Calculated properties

Task: estimate the r2SCAN+rVV10 result for Al2Si4O10(O2) in P-1.
Answer: K/μ 1.40, longitudinal elastic wave velocity (v$_{l}$) 6.31 km/s, shear sound velocity 3.82 km/s, average sound velocity 4.22 km/s, characteristic Debye temperature Θ 550 K and lower limit of lattice thermal conductivity 1.5 W/(m K)